Calculated properties

r2SCAN+rVV10 predicts that vacancy-ordered double perovskite Rb2RuCl6 has a net magnetization of 0.22 Bohr magnetons per atom.